First-principles data

We ran r2SCAN on Mg2Zn3Si4P9 [C2] and found that its magnetic moment is 0.00 μB/atom.
We ran GW (G₀W₀@PBE) on GaAlAsSb [P3m1] and found that its calculated band gap is 0.73 eV.
When KFe2AsSe [Amm2] is calculated with r2SCAN, the density is 4.67 g/cm³ and the cohesive energy is 3.69 eV/atom.
We ran r2SCAN on CaLa2Ni2 [R-3m] and found that its volume is 29.9 Å³/atom.
When Ba$_{2}$NHI$_{2}$ [P2$_{1}$/c] is calculated with r²SCAN+rVV10, the energy above competing phases is -44 meV/atom.
When Zr$_{6}$NiBi$_{2}$ [P$\bar{6}$2m] is calculated with r²SCAN, from the Fermi surface, the mean plasma frequency is 3.04 eV.
We ran r2SCAN on cubic BAs [F-43m] (+2.4% biaxial strain in the (001) plane, other dimensions held) and found that its hole mass (harmonic mean over directions) is 0.208 m_e, its energy relative to the unstrained cell is 16.05 meV/atom and its mean in-plane stress, positive in tension is 7.780 GPa.
We ran PBEsol+DMFT at 600 K on CaTi$_{2}$O$_{4}$ [Cmcm] (double counting: following, kelvin: 600) and found that its magnetic ions' share of the states at the poorer edge of the gap by DMFT, taken as 0 if there is no gap or a wide band sets it is 0.0 %.
When Ce$_{2}$SnO$_{6}$ [P$\bar{3}$m1] is calculated with optB88-vdW, the hole mass (harmonic mean over directions) is 2.163 m_e.
We ran PBE on matlockite-type SrFI and found that its calculated band gap is 4.31 eV.
When AuTlPb [Fmmm] is calculated with r2SCAN, the volume is 26.1 Å³/atom.
We ran r2SCAN on VCoAs$_{2}$ [P$\bar{3}$m1] and found that its density is 7.17 g/cm³, its energy above competing phases is 21 meV/atom, its cohesive energy is 4.21 eV/atom and its states at Fermi level is 0.35 per eV per atom.
When BaAl2GeSe6 [P1] is calculated with HSEsol, the formation energy is -1.12 eV/atom.
When LiSr$_{4}$AsSe$_{3}$ [P3m1] is calculated with r2SCAN, the volume is 28.6 Å³/atom.
We ran PBE on NaLi$_{2}$Co$_{3}$O$_{6}$ [C2/m] and found that its formation energy is -1.39 eV/atom.
When arsenopyrite-type RhP2 [P21/c] is calculated with r2SCAN, the density is 6.04 g/cm³, the energy above competing phases is -38 meV/atom and the cohesive energy is 4.81 eV/atom. Measurements on RhP2 (P21/c) find a density of 6.12 g/cm³ (arsenopyrite, 298 K).